Formula  Symmetry  Method  Remark  Result  expt.
monoclinic PuUO5  C2/c  r2SCAN+U  -  energy above hull 78 meV/atom; density 8.30 g/cm³  -
trigonal NpScLaO6  P-31c  DFT-r2SCAN  -  energy above hull 15 meV/atom; cohesive energy 6.77 eV/atom; density 6.36 g/cm³; formation energy with spin-orbit coupling -3.537 eV/atom  -
TlAg3S2  Pbcn  DFT-r2SCAN  -  energy above hull 17 meV/atom; cohesive energy 2.98 eV/atom; density 7.56 g/cm³; formation energy with spin-orbit coupling -0.186 eV/atom  TlAg3S2 (phase not stated): formation enthalpy -128.4 kJ/mol, or -0.2218 eV/atom (298 K, EMF)
triclinic C14H9ClN2O2S  P-1  r2SCAN+rVV10  -  energy above hull 365 meV/atom; cohesive energy 5.16 eV/atom; density 1.67 g/cm³  -
monoclinic Bi6ZnO16S2  C2  DFT-r2SCAN  -  energy above hull 0.0 meV/atom; cohesive energy 4.14 eV/atom; density 7.54 g/cm³; formation energy with spin-orbit coupling -1.368 eV/atom  -
orthorhombic UPb3O6  Pnma  DFT-r2SCAN  -  energy above hull 0.0 meV/atom; cohesive energy 5.21 eV/atom; density 9.00 g/cm³; formation energy with spin-orbit coupling -2.056 eV/atom  -
monoclinic URb3Se4  P2/c  r2SCAN+rVV10  -  energy above hull 0.0 meV/atom; cohesive energy 3.89 eV/atom; density 4.85 g/cm³; formation energy with spin-orbit coupling -1.493 eV/atom  -
orthorhombic MgTl2KF5  Immm  DFT-r2SCAN  -  energy above hull 55 meV/atom; cohesive energy 4.00 eV/atom; density 6.07 g/cm³; formation energy with spin-orbit coupling -2.728 eV/atom  -
monoclinic Ti7MnSr5Ba3O24  Cm  r2SCAN+U  -  energy above hull 14 meV/atom; density 5.54 g/cm³  -
tetragonal SnHgK2Se4  I-42m  r2SCAN+rVV10  -  energy above hull 0.0 meV/atom; cohesive energy 2.99 eV/atom; density 5.28 g/cm³; formation energy with spin-orbit coupling -0.879 eV/atom  SnHgK2Se4 (tetragonal): density 5.237 g/cm³ (203 K, X-ray density)
monoclinic UIn2BaBr8  P2/m  r2SCAN+U  -  energy above hull 93 meV/atom; density 4.20 g/cm³  -
trigonal IrNiCsBr6  P312  r2SCAN+U+rVV10  -  energy above hull 63 meV/atom; density 4.80 g/cm³; formation energy with spin-orbit coupling -0.812 eV/atom  -
orthorhombic Sm2Pr2O4Se3  Amm2  DFT-r2SCAN  4f levels left out  energy above hull 0.0 meV/atom; density 6.69 g/cm³  -
Cs4ZnH6  Cm  r2SCAN+rVV10  -  energy above hull 57 meV/atom; cohesive energy 1.99 eV/atom; density 3.58 g/cm³  -
triclinic Ca2B8O15  P-1  DFT-r2SCAN  -  energy above hull 73 meV/atom; cohesive energy 6.47 eV/atom; density 2.56 g/cm³  -
tetragonal ReBaF8  P4/nmm  DFT-r2SCAN  -  energy above hull 0.0 meV/atom; cohesive energy 4.64 eV/atom; density 6.12 g/cm³; formation energy with spin-orbit coupling -2.967 eV/atom  -
triclinic C13H14BrNO3S  P-1  r2SCAN+rVV10  -  energy above hull 202 meV/atom; cohesive energy 4.81 eV/atom; density 1.76 g/cm³  -
monoclinic CoNa4O3  Cc  r2SCAN+U  -  energy above hull 0.0 meV/atom; density 2.85 g/cm³  -
orthorhombic CrRa2F6  Cmce  r2SCAN+U  -  energy above hull 23 meV/atom; density 6.82 g/cm³; formation energy with spin-orbit coupling -3.650 eV/atom  -
orthorhombic PdMgF4  Cmmm  DFT-r2SCAN  -  energy above hull 34 meV/atom; cohesive energy 4.14 eV/atom; density 4.57 g/cm³  -
monoclinic UTl2Cl4F2  C2/m  r2SCAN+rVV10  -  energy above hull 26 meV/atom; cohesive energy 4.23 eV/atom; density 6.04 g/cm³; formation energy with spin-orbit coupling -2.221 eV/atom  -
rhombohedral HfTl2Te3O12  R-3m  DFT-r2SCAN  -  energy above hull 0.0 meV/atom; cohesive energy 4.37 eV/atom; density 7.11 g/cm³; formation energy with spin-orbit coupling -1.481 eV/atom  -
monoclinic Mn2Si2O7  C2/m  r2SCAN+U  -  energy above hull 56 meV/atom; density 3.78 g/cm³  -
NaAlF4  P21/c  DFT-r2SCAN  -  energy above hull 11 meV/atom; cohesive energy 4.97 eV/atom; density 3.06 g/cm³  -